Simulation summary

* monoclinic V4Cr2C3S3 in C2/c: r2SCAN unit-cell volume (Z = 4) 551.5 Å³, volume per atom 11.49 Å³
* W3Ni3Si2P in P-62m: r2SCAN unit-cell volume (9 atoms) 112.0 Å³
* hexagonal MgGaB4 in P6/mmm: mBEEF unit-cell volume 55.55 Å³, number of atoms in the cell 6
* tetragonal CaSc4Ir5 in P4/mmm: r2SCAN unit-cell volume (10 atoms) 171.3 Å³
* trigonal ordered CuIn0.5Al0.5O2 in P-3m1: WC unit-cell volume (8 atoms) 93.83 Å³, volume per atom 11.73 Å³
* TiNb6 in I4/mmm: GFN1-xTB (tight binding) unit-cell volume 257.1 Å³, number of atoms in the cell 14
* orthorhombic Ta4ZnPd5 in Cmmm: PET-OMat-S (machine-learned potential) unit-cell volume (20 atoms) 322.8 Å³
* fluoroperovskite caesium calcium fluoride: r2SCAN unit-cell volume (Z = 1) 92.70 Å³